Calculated properties

| compound | space group | case | functional | calculated band gap [eV] | lab value |
|---|---|---|---|---|---|
| Mg2Ga | C2/m | - | r2SCAN+rVV10 | 0.00 | - |
| Ni2(m-dobdc) (C₈H₂Ni₂O₆) | - | - | r2SCAN+rVV10 | 2.03 | - |
| Li₂ZrS₃ | C2/m | - | hybrid DFT (HSE06) | 2.32 | - |
| CrPt5 | P4/mmm | +0.5% biaxial strain in the (001) plane | PBEsol+SOC | 0.00 | - |
| VAu₈ | I4/mmm | - | DFT (r2SCAN) | 0.00 | - |
| BaZnGaF₇ | P2₁/c | - | hybrid DFT (HSE06) | 7.41 | - |
| RbLi(NH₂)₂ | Pnma | - | hybrid DFT (HSE06) | 4.11 | - |
| Sn2ZrS4Te2 | P-3m1 | at 2 GPa | HSEsol | 0.00 | - |
| MgVPO₆ | Cm | - | hybrid DFT (HSE06) | 3.92 | - |
| Cd5S4Te | I-4 | - | DD-RSH-CAM | 2.08 | CdS0.8Te0.2 (alloy): optical gap = 2.0 eV (film, direct allowed transition, Tauc plot) |
| YInSi₂O₇ | C2 | - | RS-DDH | 6.66 | - |
| RbCl2 | I4/mmm | (100) surface, 9.0 Å film | hybrid DFT (HSE06) | 3.56 | - |